Simulation summary

According to vdW-DF-cx, tetragonal Mo2ReSi (P4_2/mmc, No. 131) has a conventional cell volume of 114.5 Å³, a number of atoms in the cell of 8 and a volume per atom of 14.31 Å³.
At the r²SCAN level, VCrNbC3 (C2) (remark: doubtful) shows a cell volume (Z = 2) of 118.0 Å³.
According to HSE06, tetragonal Cs2NiCl5 (I4mm, No. 107) has a unit cell volume of 553.9 Å³ and a number of formula units Z of 2.
At the PBE+D3 level, In6As3Sb2P (P31m) shows a conventional cell volume of 370.8 Å³, a number of atoms in the cell of 12 and a volume per atom of 30.90 Å³.
According to r²SCAN, In2NSb (R3m) has a unit cell volume (hexagonal axes) of 289.8 Å³ and a number of formula units Z of 3.
According to HSE06+D3(BJ), monoclinic Te2SbAsI2 (Pm, No. 6) has a unit cell volume of 194.0 Å³ and a number of atoms in the cell of 6.
At the LDA level, TiCu4Cd (F-43m) shows a volume of the unit cell of 309.0 Å³, a number of atoms in the cell of 24 and a volume per atom of 12.88 Å³.
According to MACE-MPA-0 (machine-learned potential), orthorhombic ZrC2O6 (C222, No. 21) has a unit cell volume (18 atoms) of 227.4 Å³.